hexagonal Gd5Bi3 (P6_3/mcm, #193), gap: HSE06, wavelength: 365, period: 100, width: 30, height: 150 / r2SCAN, with independent particles / thin-film refractive index (n) at λ = 365 nm: 2.78 / extinction coefficient k of the film at 365 nm: 2.18
AlZr4N3 (P63/mmc), gap: HSE06, wavelength: 365, period: 100, width: 30, height: 150 / PBEsol, with independent particles / thin-film refractive index (n) at λ = 365 nm: 1.64 / extinction coefficient k of the film at 365 nm: 2.10
hexagonal Ba2Mn2As2O (P6_3/mmc, #194), gap: own, wavelength: 365, period: 100, width: 30, height: 150 / r2SCAN+rVV10, with independent particles / thin-film refractive index (n) at λ = 365 nm: 2.63 / extinction coefficient k of the film at 365 nm: 1.67